{"compound": "ZnIn2SnN4", "space_group": "I-4", "method": "r2SCAN", "ΔHf [eV atom⁻¹]": -0.08}
{"compound": "In₅AlAs₂Sb₄", "space_group": "Pm, monoclinic", "system": "Sn replacing In (Sn_In) (site 1 of 5), 1 in 10", "method": "PBEsol", "remark": "doubtful", "substitution energy [eV]": 0.54}
{"compound": "cadmium tin diphosphide chalcopyrite", "method": "HSE06", "V/N [Å^3/atom]": 25.5}
{"compound": "Mg₃CuSn", "space_group": "Pmma, orthorhombic", "method": "r2SCAN", "ΔHf [eV atom⁻¹]": -0.03}
{"compound": "Li8CoO5F", "space_group": "P1", "method": "HSE06", "calculated smallest direct band-gap energy Eg,dir [eV]": 3.39}
{"compound": "ZrNi₃ in contact with 6H-SiC (0001)", "method": "r2SCAN with HSE06 band edges", "remark": "this method failed its lab check", "Ec − EF at the interface [eV]": 1.26, "EF − Ev at the interface [eV]": 1.65}
{"compound": "K2YF5", "space_group": "Pnma", "method": "r2SCAN", "average second-order on-site IFC of K atoms [N/m]": 49, "average second-order on-site IFC of Y atoms [N/m]": 289, "average second-order on-site IFC of F atoms [N/m]": 84}
{"compound": "KTlSiF₆", "space_group": "P312, trigonal", "method": "r2SCAN shifted to the HSE06 gap", "long-wavelength index of refraction": 1.46, "electronic dielectric constant": 2.14, "n(589 nm)": 1.48, "birefringence in the long-wavelength limit": 0.008, "birefringence at a wavelength of 589 nm": 0.008, "Abbe's number": 53}
{"compound": "orthorhombic P₂O₅ (100)/rock-salt CdO (100) interface", "method": "r2SCAN+rVV10", "W_sep [J/m2]": 0.215, "minimum interfacial distance [Å]": 2.56, "interfacial dipole [eV]": -0.268}
{"compound": "LaY2Ga6", "space_group": "P6/mmm", "method": "r2SCAN", "imaginary part of the dielectric constant due to interband transitions at 3 eV": 16, "imaginary part of the dielectric constant due to interband transitions at 5 eV": 9.4}
{"compound": "Zr6ZnBi", "space_group": "Pm-3", "method": "r2SCAN", "plasma energy [eV]": 3.28, "root mean square (RMS) electron velocity on the Fermi surface [×10⁵ m/s]": 3.14, "ρλ [×10⁻¹⁶ Ω m²]": 15.3, "degree of transport spin polarisation [%]": 25}
{"compound": "scandium orthoniobate", "space_group": "C2/m, monoclinic", "system": "holes in the valence band", "method": "r2SCAN+SOC", "remark": "The holes are so heavy that they may hop rather than move in bands, which the calculation assumes", "600 K Seebeck coefficient when doped to 1e+18 carriers per cubic centimeter [uV/K]": 864, "600 K Seebeck coefficient when doped to 1e+19 carriers per cubic centimeter [uV/K]": 666, "600 K Seebeck coefficient when doped to 1e+20 carriers per cubic centimeter [uV/K]": 468, "600 K Seebeck coefficient when doped to 1e+21 carriers per cubic centimeter [uV/K]": 267}
{"compound": "ScZrIr2", "space_group": "Fm-3m", "method": "r2SCAN", "D_calc [g/cm3]": 12.45, "mean NN distance [Å]": 2.825, "a-axis lattice constant [Å]": 6.525, "average distance from the Ir site to its 8 nearest neighbors [Å]": 2.825}
{"compound": "Hf₂NbMn₃", "space_group": "P6₃/mmc, hexagonal", "method": "r2SCAN", "total magnetic moment per atom [μB/atom]": 0.00}
{"compound": "V₄Mn₃Ga", "space_group": "Pmmm, orthorhombic", "method": "r2SCAN", "Vzz at the Ga nucleus [×10²¹ V/m²]": -2.15, "Ga quadrupolar asymmetry parameter ηQ": 0.75, "unsigned quadrupole coupling constant (QCC) of Ga [MHz]": 8.88, "highest NQR transition frequency for Ga [MHz]": 4.83}
{"compound": "SrCaTi₂Ge₂O₁₀", "space_group": "P2₁, monoclinic", "system": "at 300 K", "method": "r2SCAN", "cutoff frequency for 50% of the phonon heat transport in 100 nm grains [cm-1]": 82, "cutoff frequency for 90% of the phonon heat transport in 100 nm grains [cm-1]": 379}
{"compound": "Y₃Zr₂N₄", "space_group": "C2/m, monoclinic", "system": "(101)-oriented surface", "method": "r2SCAN", "vacuum work function [eV]": 2.26}
{"compound": "tetragonal Ba₂PbO₄ (001)/trigonal BaMg₂P₂ (101̄1) interface", "method": "r2SCAN+rVV10 with HSE06 band edges", "ΔEv (Ba₂PbO₄ relative to BaMg₂P₂) [eV]": -2.29, "ΔEc (Ba₂PbO₄ relative to BaMg₂P₂) [eV]": -1.63}
{"compound": "Ca₇Bi₂S₁₀", "space_group": "P1̄, triclinic", "method": "r2SCAN", "V/N [Å^3/atom]": 24.6}
{"compound": "SrCu₂P₂", "space_group": "P4/nmm, tetragonal", "method": "r2SCAN", "PDOS(EF) of strontium 4d orbitals per eV per atom of Sr": 0.14, "PDOS(EF) of copper 3d orbitals per eV per atom of Cu": 0.22, "PDOS(EF) of phosphorus 3p orbitals per eV per atom of P": 0.49}
{"compound": "Ga₇AlSb₈", "space_group": "F4̄3m, cubic", "system": "Mg replacing Al (Mg_Al)", "method": "r2SCAN+rVV10 with HSE06 band edges", "charge-state transition level (-1/0) referenced to the VBM [eV]": 0.02, "charge-state transition level (-1/0) under the CBM [eV]": 0.91}
{"compound": "monoclinic MoO₂ (101̄)/cubic ZrO₂ (110), fit 3", "method": "r2SCAN+rVV10 with HSE06 band edges", "remark": "this method failed a lab check: a barrier's change between two metals on one substrate", "Ec − EF at the interface [eV]": 2.06, "EF − Ev at the interface [eV]": 2.93}
{"compound": "molybdic anhydride", "space_group": "P6₃/m, hexagonal", "system": "Li interstitial (Liᵢ), in equilibrium with the phases into which the crystal would decompose", "method": "r2SCAN with HSE06 band edges", "remark": "further charges may be stable", "defect formation energy at the valence band maximum (q = +1) [eV]": -2.25, "defect formation energy at the valence band maximum (q = 0) [eV]": 1.23}
{"compound": "Mo₃Pt gate electrode on a-HfO₂", "method": "r2SCAN with HSE06 band edges", "remark": "a learned potential made the glass; doubtful", "EF − Ev at the interface [eV]": 3.81}
{"compound": "Na3Cd2AsO6", "space_group": "C2/m", "system": "O vacancy, site 4i at 0.29 0 0.7", "method": "r2SCAN with HSE06 band edges", "remark": "further charges may be stable", "unpaired-electron count n_unp at a net charge of +2": 0.00, "unpaired-electron count n_unp at a net charge of +1": 1, "unpaired-electron count n_unp at a net charge of 0": 0.00}
{"compound": "Ag₂CuInF₆", "space_group": "P2₁/c, monoclinic", "method": "r2SCAN", "Vzz at the Ag nucleus [×10²¹ V/m²]": 2.53, "Ag quadrupolar asymmetry parameter ηQ": 0.98, "Vzz at the Cu nucleus [×10²¹ V/m²]": 3.38, "Cu quadrupolar asymmetry parameter ηQ": 0.15, "unsigned quadrupole coupling constant (QCC) of Cu [MHz]": 18.0, "highest NQR transition frequency for Cu [MHz]": 9.03}
{"compound": "RuRh₅", "space_group": "Cmmm, orthorhombic", "method": "r2SCAN", "DOS(EF) [per eV per atom]": 1.10}
{"compound": "BaLa₂Mn₂O₇", "space_group": "I4/mmm, tetragonal", "method": "r2SCAN+U", "local magnetic moment on Mn [Bohr magnetons]": 3.50}
{"compound": "YIn₃ in contact with AlGaAs₂ (110)", "method": "r2SCAN", "specific interfacial energy [J/m2]": 0.53}
{"compound": "tetragonal AlInAs₂ (001) [zincblende (100)]/cubic ZnFe₂O₄ (100) interface", "method": "r2SCAN+rVV10 with HSE06 band edges", "ΔEv (AlInAs₂ relative to ZnFe₂O₄) [eV]": 1.95, "ΔEc (AlInAs₂ relative to ZnFe₂O₄) [eV]": 0.47}
{"compound": "KAl₂VO₆", "space_group": "C2/c, monoclinic", "method": "r2SCAN", "valence-band hole effective mass at an angle of 2° to the reciprocal axis c* [m_0]": 8.2, "effective hole mass along a direction 2° from the a axis [m_0]": 12, "hole mass along the b-axis [m_0]": 33}
{"compound": "CuRuO4", "space_group": "Cmmm", "method": "r2SCAN+rVV10", "maximum local magnetic moment [Bohr magnetons]": 0.65, "μ_0M_s [T]": 0.00, "magnitude of the spin polarisation P at the Fermi energy [%]": 0.00, "energy of the lowest non-ferromagnetic order relative to the ferromagnetic state [meV per magnetic atom]": -34}